HSE06 hybrid DFT gives TlAu2Rb3Sb2 (space group No. 6) a calculated band gap of 0.34 eV.

HSE06 hybrid DFT gives a 2D slab of GaB3N2P2 (uniaxially strained in-plane by -1%, normal to a shortest lattice vector) a calculated Eg (direct) of 3.141 eV, a strain-induced change in total energy of 1.237 meV atom⁻¹ and an in-plane uniaxial stress (+ tensile, − compressive) of -1.931 N/m.

optB88-vdW predicts that ordered TiSSe0.5Te0.5 (space group No. 156) has a compression modulus of 38 GPa.

r²SCAN+rVV10 shifted to the HSE06 gap gives Cu2SrRb3Cl9 (space group No. 164) a refractive index in the long-wavelength limit of 2.48, an optical permittivity ε_opt of 6.14, a RI at 589 nm of 1.91, a birefringence in the long-wavelength limit of 0.558, a birefringence Δn at 589 nm of 3.617 and a photon energy hν at the 1 per micron onset of direct absorption of 1.39 eV.

r²SCAN+rVV10 predicts that a film of RbCaF3 (100) on Ge (100) has a work of separation per unit area of 0.405 J/m², a minimum distance across the interface d_min of 1.99 Å and an interface dipole Δ of -1.97 eV.

r²SCAN+rVV10 shifted to the HSE06 gap gives In2HgSe3S (space group No. 1) a calculated absorption onset relative to the band gap of 0.04 eV, a photon energy hν at the 10 per micron onset of direct absorption of 2.80 eV, a coefficient of direct absorption for 589 nm light of 5.3 per μm and a η_max of an ideal 0.5 μm thick solar cell (direct transitions only) of 28.8 %.

r²SCAN and r²SCAN+rVV10 predicts that AlOCl (space group No. 59) has an optical permittivity ε_opt of 2.93, a vibrational part of the static dielectric constant of 3.47, an index of refraction of 1.71, an optical anisotropy Δn of 0.124, a reflectivity below the band gap of 0.069 and an optical polarizability of 4.13 Å³ per formula unit.

r2SCAN meta-GGA predicts that CoMn2 (space group No. 62) has a ΔHf of -0.07 eV atom⁻¹.